First-principles data

At the DFT-PBEsol level, tetragonal Ga3Co4Ta in I4/mmm shows a unit cell volume (16 atoms) of 193.7 Å³.

At the PET-MAD-S 1.6 (machine-learned potential) level, Be3Zn2SeTe4 in R3m shows a unit cell volume (hexagonal axes, 30 atoms) of 714.3 Å³.

According to DFT-r2SCAN, tetragonal Ni2TbB2C in I4/mmm has a volume of the unit cell of 129.2 Å³, a number of atoms in the cell of 12 and a volume per atom of 10.77 Å³.

According to DFT-PBE, orthorhombic SnZrSi2O8 in Immm has a cell volume of 249.5 Å³ and a number of atoms in the cell of 24.

According to PET-OMat-S (machine-learned potential), tetragonal HfSi5N8 in I-4 has a cell volume V of 299.1 Å³, a number of formula units Z of 2 and a volume per atom of 10.68 Å³.

According to optB86b-vdW, tetragonal ordered Ti0.5Zr0.5Zn in P4/mmm has a cell volume V (4 atoms) of 66.63 Å³ and a volume per atom of 16.66 Å³.

According to r2SCAN+rVV10, monoclinic Cd4CaSrSb4 in C2/m has a unit cell volume of 586.9 Å³ and a number of formula units Z of 2.

At the DFT-PBEsol level, tetragonal Y3Si2 in P4/mbm shows a unit cell volume (Z = 2) of 229.7 Å³.